DFT results

Mg2CoNiAs2 (Ibam) was studied in r²SCAN, where its cell volume V (Z = 4) equals 370.1 Å³ and its volume per atom equals 15.42 Å³.
Within r²SCAN, the tantalum sulfide Ta2S3 (P-62m) is found to have a cell volume V of 89.10 Å³ and a number of formula units Z of 1.
Within r2SCAN+D4, half-Heusler ThRhSb is found to have a cell volume V (12 atoms) of 298.4 Å³.
Within PBE, the lutetium nickel carbide Lu3Ni11C4 (P6/mmm) is found to have a cell volume V of 205.4 Å³ and a number of atoms in the cell of 18.
MnPtNi2 (Pmmm) was studied in MACE-MPA-0 (machine-learned potential), where its cell volume V (Z = 1) equals 51.65 Å³.
Ca2LuSbO6 (R-3) was studied in PBEsol, where its cell volume V (hexagonal axes, Z = 3) equals 389.8 Å³.
Within r²SCAN, K4CdO3 (Cc) is found to have a cell volume V of 703.0 Å³ and a number of formula units Z of 4.
Within MACE-MPA-0 (machine-learned potential), the europium lanthanum gallium oxide Eu3La3Ga2O10 (Fmm2) is found to have a cell volume V of 1027 Å³ and a number of formula units Z of 4.
Within PET-MAD-S 1.6+D3(BJ) (machine-learned potential), the barium zirconium titanium oxide Ba4Zr3TiO12 (Im-3m) is found to have a cell volume V of 567.2 Å³, a number of formula units Z of 2 and a volume per atom of 14.18 Å³.
the cadmium aluminum oxide Cd3Al2O6 (R3m) was studied in r²SCAN, where its cell volume V (hexagonal axes, 33 atoms) equals 409.9 Å³ and its volume per atom equals 12.42 Å³.
Within PBE, L10 NiPd is found to have a cell volume V of 26.48 Å³ and a number of atoms in the cell of 2.
Ge2NbO6 (R-3m) was studied in r²SCAN, where its cell volume V (hexagonal axes, Z = 3) equals 320.8 Å³.